Simulation summary

Nb4WSi3 (211) surface in I4/mcm, No. 140 / r2SCAN meta-GGA / work function: 4.3 eV
TiPd3Al in Cmcm, (010) surface, ending in 2 Pd over TiAl / r2SCAN meta-GGA / work function: 4.7 eV